Calculated properties

| Compound | Symmetry | Functional | Result |
|---|---|---|---|
| hexagonal Ga₃Co₂Zr₃ | P-62m | r²SCAN | unit cell volume 133.0 Å³; number of formula units Z 1 |
| monoclinic TaCaBa₂O₆ | C2/m | SevenNet-0 (machine-learned potential) | unit cell volume (Z = 2) 317.3 Å³ |
| monoclinic HgCdSn₂S₄ | P2/m | PET-OMat-S (machine-learned potential) | unit cell volume (8 atoms) 226.4 Å³ |
| rhombohedral Au₂Ti₂C | R-3m | r²SCAN | unit cell volume (hexagonal axes, Z = 3) 220.4 Å³ |
| orthorhombic Ga₅Ge | Cmmm | r²SCAN | unit cell volume (Z = 2) 217.2 Å³ |
| rhombohedral Ti₂CCl₂ | R-3m | r²SCAN+rVV10 | unit cell volume (hexagonal axes, 15 atoms) 231.6 Å³ |
| orthorhombic scandium(III) sulfide (Sc₂S₃) | Fddd | MACE-MPA-0 (machine-learned potential) | unit cell volume (Z = 16) 1709 Å³; volume per atom 21.36 Å³ |
| Au | Fm-3m | optB88-vdW | unit cell volume 73.18 Å³; number of atoms in the cell 4 |